Computed values

* Fe3O4 (triiron tetraoxide) (I4_1/amd, tetragonal): r²SCAN+U, harmonic, at constant volume phonon heat capacity at 298 K in the harmonic approximation (r2SCAN+U) 137.2 J/(mol K); vs observed: Fe3O4 (Fd-3m): heat capacity 150.8 J/(mol K) (298 K)
* Li2CrO3 (Immm, orthorhombic): r²SCAN+U, harmonic, at constant volume phonon heat capacity at 298 K in the harmonic approximation (r2SCAN+U) 109.8 J/(mol K)
* Li2NiMnO4 (I-4m2): r²SCAN+U, harmonic, at constant volume phonon heat capacity at 298 K in the harmonic approximation (r2SCAN+U) 152.8 J/(mol K)
* CuNiF6 (R-3, rhombohedral): r²SCAN+U, harmonic, at constant volume phonon heat capacity at 298 K in the harmonic approximation (r2SCAN+U) 163.2 J/(mol K)